Calculated properties

When CB electrons in tetragonal F6Li2Pt in P42/mnm is calculated with r²SCAN + SOC, the thermopower at 900 K for a doping level of 1e+18 cm⁻³ is -848 uV/K, the thermopower at 900 K for a doping level of 1e+19 cm⁻³ is -650 uV/K, the thermopower at 900 K for a doping level of 1e+20 cm⁻³ is -451 uV/K and the thermopower at 900 K for a doping level of 1e+21 cm⁻³ is -252 uV/K.
When AgZnAlF6 in P-31c is calculated with r²SCAN, the valence-band separation E_v1 − E_v2 is 0.00 eV.
We ran r²SCAN on orthorhombic NbTaW in Fmm2 and found that its E_form is 0.0 eV per atom.
We ran r²SCAN on orthorhombic Au2BaEu in Pmn21 and found that its magnetization M is 0.0 μB per atom.